First-principles data

When Au3Ca2Ba2 in C2/m is calculated with r²SCAN, the Ba 5p orbital occupancy per atom is 6.0, the Ba 5p-band center vs. EF (occupied states) is -14.32 eV, the Au 5d orbital occupancy per atom is 9.9 and the Au 5d-band center vs. EF (occupied states) is -4.75 eV. When RuHg2RbBr8 in P-1 is calculated with r²SCAN+rVV10, the Br 4p orbital occupancy per atom is 5.4 and the occupied Br 4p band centre relative to the VBM is -2.65 eV. When Ga4InPd3Ba2 in P-4m2 is calculated with r²SCAN, the In 5p orbital occupancy per atom is 2.3, the In 5p-band center vs. EF (occupied states) is -3.22 eV, the Ga 4s orbital occupancy per atom is 1.3, the Ga 4s-band center vs. EF (occupied states) is -6.12 eV, the Ga 4p orbital occupancy per atom is 2.2 and the Ga 4p-band center vs. EF (occupied states) is -2.57 eV. When palladium is calculated with r²SCAN, the Pd 4d orbital occupancy per atom is 9.2 and the Pd 4d-band center vs. EF (occupied states) is -2.60 eV.